Calculations on Ca8RhZn2 (space group C2/m) with r²SCAN yield a main component Vzz of the EFG tensor at Rh of 3.17 ×10²¹ V/m², a (Vxx − Vyy)/Vzz at the Rh site of 0.92, a main component Vzz of the EFG tensor at Zn of -2.73 ×10²¹ V/m², a (Vxx − Vyy)/Vzz at the Zn site of 0.59, a Zn NQCC (absolute value) of 8.04 MHz and a max. NQR freq. (Zn) of 2.28 MHz.
With r2SCAN+U+rVV10, we obtain for TlYVCl6 (space group P-31c) a main component Vzz of the EFG tensor at Tl of -4.12 ×10²¹ V/m², a (Vxx − Vyy)/Vzz at the Tl site of 0.00, a main component Vzz of the EFG tensor at Y of 1.20 ×10²¹ V/m², a (Vxx − Vyy)/Vzz at the Y site of 0.00, a main component Vzz of the EFG tensor at V of -0.128 ×10²¹ V/m² and a (Vxx − Vyy)/Vzz at the V site of 0.00.
Calculations on NiPt12O16 (space group P-1) with r2SCAN+U yield a main component Vzz of the EFG tensor at Ni of -1.14 ×10²¹ V/m², a (Vxx − Vyy)/Vzz at the Ni site of 0.56, a Ni NQCC (absolute value) of 4.47 MHz and a max. NQR freq. (Ni) of 2.35 MHz.
With r2SCAN+rVV10, we obtain for Tl4Y3NpS8 (space group R-3m) a main component Vzz of the EFG tensor at Y of 1.93 ×10²¹ V/m² and a (Vxx − Vyy)/Vzz at the Y site of 0.15.
Calculations on C12H22CoO6 (space group P-1) with r2SCAN+rVV10 yield a main component Vzz of the EFG tensor at Co of 12.2 ×10²¹ V/m², a (Vxx − Vyy)/Vzz at the Co site of 0.67, a Co NQCC (absolute value) of 124 MHz and a max. NQR freq. (Co) of 25.3 MHz.
Calculations on Ba3SnP3 (space group P21/c) with r2SCAN+rVV10 yield a main component Vzz of the EFG tensor at Sn of -4.45 ×10²¹ V/m² and a (Vxx − Vyy)/Vzz at the Sn site of 0.33.
Calculations on Fe3GaSn2 (space group P6/mmm) with r²SCAN yield a main component Vzz of the EFG tensor at Sn of -21.5 ×10²¹ V/m² and a (Vxx − Vyy)/Vzz at the Sn site of 0.00.
Calculations on Ti3AuO (space group Cmcm) with r²SCAN yield a main component Vzz of the EFG tensor at O of -1.02 ×10²¹ V/m², a (Vxx − Vyy)/Vzz at the O site of 0.16, an O NQCC (absolute value) of 0.629 MHz and a max. NQR freq. (O) of 0.188 MHz.